Simulation summary

At the DFT-LDA level, Co$_{3}$InAl$_{2}$ [P4/mmm, tetragonal] shows a unit cell volume (Z = 1) of 72.18 Å³ and a volume per atom of 12.03 Å³.
At the r2SCAN meta-GGA level, MgTiZnGa [Pmmm, orthorhombic] shows a unit cell volume of 64.04 Å³ and a number of formula units Z of 1.
According to r2SCAN meta-GGA, Ti$_{2}$InN [P6$_{3}$/mmc, hexagonal] has a unit cell volume of 114.4 Å³, a number of atoms in the cell of 8 and a volume per atom of 14.30 Å³.
According to PET-MAD-S 1.6 (machine-learned potential), Zr2C3 [Cmcm] has a unit cell volume (20 atoms) of 235.2 Å³.
According to TPSS, Sc$_{6}$SiGeC$_{2}$ [Fm$\bar{3}$m, cubic] has a unit cell volume of 694.8 Å³, a number of atoms in the cell of 40 and a volume per atom of 17.37 Å³.
At the PET-OMat-S (machine-learned potential) level, DyCu2Ga2 [I4/mmm] shows a unit cell volume (10 atoms) of 172.7 Å³.
According to DFT (PBEsol), Sr$_{2}$MgAl$_{3}$ [Cm, monoclinic] has a unit cell volume of 312.6 Å³, a number of atoms in the cell of 12 and a volume per atom of 26.05 Å³.
At the PET-MAD-S 1.6 (machine-learned potential) level, Ti$_{2}$Rh$_{8}$Zn$_{3}$InGa$_{2}$ [I4/mmm, tetragonal] shows a unit cell volume of 452.0 Å³, a number of atoms in the cell of 32 and a volume per atom of 14.12 Å³.
At the r2SCAN meta-GGA level, Pt$_{2}$Sb [I4/mcm, tetragonal] shows a unit cell volume (12 atoms) of 226.9 Å³.
At the r²SCAN+rVV10 level, NaLaCuTe$_{4}$ [P4/nmm, tetragonal] shows a unit cell volume (Z = 2) of 391.2 Å³.
According to r2SCAN meta-GGA, lutetium oxyselenide [P6$_{3}$/mmc, hexagonal] has a unit cell volume of 162.1 Å³, a number of atoms in the cell of 10 and a volume per atom of 16.21 Å³.
At the PET-OMAD-S (machine-learned potential) level, rock salt cesium chloride shows a unit cell volume (Z = 4) of 326.9 Å³.